Q: What does rev-vdW-DF2 give for SrAg2GaSn in Imm2?
A: The unit cell volume (10 atoms) is 234.1 Å³.